Computed values

Calculations on CoCu7 [Fmmm] with DFT-HSE06 yield a volume of the unit cell of 387.0 Å³ and a number of atoms in the cell of 32.
Calculations on BaCaH2O2At2 [Cm] with DFT-PBEsol yield a unit cell volume of 393.1 Å³ and a number of formula units Z of 2.
With DFT-r2SCAN, we obtain for La3Ru2Zn4 [C2/m] a unit cell volume (Z = 2) of 397.7 Å³ and a volume per atom of 22.10 Å³.
With DFT-PBE, we obtain for VNbMo2O10 [P4mm] a cell volume (Z = 1) of 205.7 Å³ and a volume per atom of 14.69 Å³.
Calculations on SrAuZn2Ga [Fmm2] with DFT-PBEsol yield a unit cell volume of 404.9 Å³ and a number of atoms in the cell of 20.
Calculations on InPbS3 [P-31m] with BEEF-vdW yield a volume of the unit cell (10 atoms) of 298.2 Å³.
Calculations on Y4NCl6 [Pbam] with r²SCAN+rVV10 yield a unit cell volume (22 atoms) of 566.3 Å³ and a volume per atom of 25.74 Å³.
Calculations on Sr6UO8 [Fm-3m] with r²SCAN+U yield a volume of the conventional unit cell of 1090 Å³ and a number of atoms in the cell of 60.
Calculations on hexagonal indium nitride with DFT-PBE yield a unit cell volume (4 atoms) of 63.86 Å³.
Calculations on mercury chromite [Fd-3m] with r²SCAN+rVV10 yield a cell volume of 649.6 Å³ and a number of formula units Z of 8.
With MACE-MPA-0 (machine-learned potential), we obtain for anatase titanium dioxide a conventional cell volume of 141.7 Å³ and a number of atoms in the cell of 12.
With r²SCAN+U, we obtain for TiVO3 [R-3] a unit cell volume (hexagonal axes) of 314.7 Å³ and a number of atoms in the cell of 30.
Calculations on LiPt2Au9 [P-3m1] with DFT-r2SCAN yield a unit cell volume (Z = 1) of 201.7 Å³.
With DFT (LDA), we obtain for Ag5Si [P-62m] a unit cell volume (6 atoms) of 95.43 Å³ and a volume per atom of 15.91 Å³.
Calculations on CdZnAsP [P212121] with DFT-r2SCAN yield a unit cell volume of 326.9 Å³ and a number of atoms in the cell of 16.
With SCAN, we obtain for Ti2Te [P6_3/mmc] a unit-cell volume of 118.6 Å³, a number of atoms in the cell of 6 and a volume per atom of 19.76 Å³.